Simulation summary

Q: What does r²SCAN with HSE06 band edges give for O_i in strontium orthogermanate (Sr2GeO4) (space group Fddd, #70)?
A: The ZPL for capture of a valence-band hole (initial charge state -1) is 2.70 eV and the dFC (hole capture, initial charge state -1) is 2.06 eV.